Computed values

Q: What does the study of a defect (r2SCAN, along one configuration coordinate) give for substitutional Cu on the Ag site (Cu_{Ag}) in Ag2CdSiS4 (I-42m, no. 121)?
A: The full width at half maximum of the defect emission at 300 K is 0.25 eV and the defect Huang-Rhys factor S is 4.9.

Task: estimate the the study of a defect (r2SCAN, along one configuration coordinate) result for substitutional Ge on the N site (Ge_{N}) in ordered Sc0.25Al0.75N (Cm, no. 8).
Answer: full width at half maximum of the defect emission at 300 K 0.53 eV and defect Huang-Rhys factor S 8.7

Task: estimate the the study of a defect (r2SCAN, along one configuration coordinate) result for Mn on Si's site in CdZnSi2P4 (I-4).
Answer: full width at half maximum of the defect emission at 300 K 0.21 eV and defect Huang-Rhys factor S 3.3

Task: estimate the the study of a defect (r2SCAN, along one configuration coordinate) result for substitutional Ta on the Mo site (Ta_{Mo}) in AgMoO2(PO4) (P2_1/c, no. 14).
Answer: full width at half maximum of the defect emission at 300 K 0.58 eV and defect Huang-Rhys factor S 13.2